Calculations on Cs$_3$AgO [P6$_3$/mmc] with vdW-DF-cx yield a conventional cell volume of 367.9 Å³, a number of atoms in the cell of 10 and a volume per atom of 36.79 Å³.
With r2SCAN, we obtain for Cu$_2$InScSe$_3$S [P1] a conventional cell volume of 187.7 Å³ and a number of formula units Z of 1.
Calculations on Mg$_4$Au$_4$GaHg$_3$ [P$\bar{4}$3m] with HSE06 yield a conventional cell volume (12 atoms) of 266.0 Å³.
With r2SCAN, we obtain for CsCr$_3$OS$_3$ [Cmmm] a conventional cell volume (32 atoms) of 703.7 Å³.
With PBEsol, we obtain for Mg2SnO4 [Pbam] a conventional cell volume (14 atoms) of 156.2 Å³.
Calculations on MgIr2Si [Fm-3m] with r2SCAN yield a conventional cell volume of 213.6 Å³ and a number of atoms in the cell of 16.
With r2SCAN, we obtain for LuTiN$_2$ [R$\bar{3}$m] a conventional cell volume (hexagonal axes) of 133.8 Å³ and a number of formula units Z of 3.
With HSE06+D3, we obtain for LiBe$_3$NOF$_8$ [R3] a conventional cell volume (hexagonal axes, 126 atoms) of 1967 Å³.
With PBEsol, we obtain for KNiO6I [P312] a conventional cell volume of 129.5 Å³ and a number of formula units Z of 1.
With PBE, we obtain for gallium sesquioxide [R3m] a conventional cell volume (hexagonal axes) of 160.1 Å³ and a number of atoms in the cell of 15.
With r2SCAN+rVV10, we obtain for antiperovskite Yb$_3$SnO a conventional cell volume (5 atoms) of 105.9 Å³.
With PBEsol, we obtain for Sc$_2$IrCoGa$_4$ [Amm2] a conventional cell volume (Z = 2) of 254.8 Å³ and a volume per atom of 15.92 Å³.
With PET-OMAD-S (machine-learned potential), we obtain for NbWC [Pmn21] a conventional cell volume of 77.63 Å³, a number of formula units Z of 2 and a volume per atom of 12.94 Å³.
Calculations on LiSnBr3 [P21/m] with rev-vdW-DF2 yield a conventional cell volume (Z = 2) of 310.6 Å³.
With r2SCAN+rVV10, we obtain for Cs$_2$HgSiTe$_4$ [Fddd] a conventional cell volume (Z = 8) of 2578 Å³.
With optB88-vdW, we obtain for perovskite praseodymium scandium oxide a conventional cell volume of 264.4 Å³ and a number of formula units Z of 4.
Calculations on BaHgMnBr$_4$ [P2$_1$/m] with r2SCAN+U+rVV10 yield a conventional cell volume (Z = 2) of 477.1 Å³.
With PET-OMAD-S+D3(BJ) (machine-learned potential), we obtain for MgZn4SSe4 [I-4m2] a conventional cell volume of 433.9 Å³, a number of atoms in the cell of 20 and a volume per atom of 21.69 Å³.
With MS-B86bl, we obtain for CoRh$_3$Si$_8$ [Pm$\bar{3}$m] a conventional cell volume of 173.0 Å³ and a number of formula units Z of 1.
With r2SCAN, we obtain for Rb2AuAs [Cmcm] a conventional cell volume of 527.2 Å³ and a number of formula units Z of 4.
Calculations on In3B2As4Sb [R3m] with PBEsol yield a conventional cell volume (hexagonal axes, 30 atoms) of 693.9 Å³ and a volume per atom of 23.13 Å³.
Calculations on H$_2$HgNCl [Pmma] with r2SCAN+rVV10 yield a conventional cell volume (Z = 2) of 150.1 Å³.
With HSE06, we obtain for Cs$_2$SrSn$_2$Se$_4$ [C2/m] a conventional cell volume of 645.9 Å³ and a number of atoms in the cell of 18.
Calculations on InAlN$_2$ [Cm] with PBEsol yield a conventional cell volume of 204.8 Å³ and a number of formula units Z of 4.
Calculations on alpha-cristobalite germanium(IV) oxide with LAK (remark: doubtful: the cell may not be fully relaxed) yield a conventional cell volume of 177.8 Å³, a number of atoms in the cell of 12 and a volume per atom of 14.81 Å³.
With PBE, we obtain for Sn$_2$GeSe$_3$ [P$\bar{3}$m1] a conventional cell volume of 156.3 Å³ and a number of atoms in the cell of 6.
With PET-MAD-S 1.6 (machine-learned potential), we obtain for HfPdGe [P6$_3$mc] a conventional cell volume of 104.1 Å³ and a number of atoms in the cell of 6.
With PET-MAD-S 1.6 (machine-learned potential), we obtain for TlIn4I2Br3 [Imm2] a conventional cell volume of 771.1 Å³, a number of formula units Z of 2 and a volume per atom of 38.56 Å³.
With r2SCAN, we obtain for Mn2CoB2 [Cmmm] a conventional cell volume (Z = 2) of 91.80 Å³.
Calculations on ordered W$_{0.5}$Mo$_{0.5}$Si [P$\bar{6}$m2] with LDA yield a conventional cell volume (4 atoms) of 57.38 Å³.
Calculations on CsZnCdBO$_3$Cl$_2$ [R3] with MACE-MPA-0+D3(BJ) (machine-learned potential) yield a conventional cell volume (hexagonal axes, Z = 3) of 663.8 Å³.
With PBE, we obtain for LiSbS2 [P4/mmm] a conventional cell volume (Z = 1) of 82.38 Å³ and a volume per atom of 20.60 Å³.